We ran r2SCAN meta-GGA on orthorhombic Y6Co2Pd (space group Immm) and found that its volume of the conventional unit cell is 877.0 Å³ and its number of atoms in the cell is 36.
When rock-salt ZrN is calculated with DFT-LDA, the volume of the conventional unit cell (Z = 4) is 93.00 Å³.
We ran r2SCAN+rVV10 on Co2PtS3 (space group P42/mmc) and found that its volume of the conventional unit cell is 213.6 Å³, its number of atoms in the cell is 12 and its volume per atom is 17.80 Å³.
We ran DFT (PBEsol) on rhombohedral BaPdGe2 (space group R-3m) and found that its volume of the conventional unit cell (hexagonal axes) is 277.5 Å³, its number of formula units Z is 3 and its volume per atom is 23.13 Å³.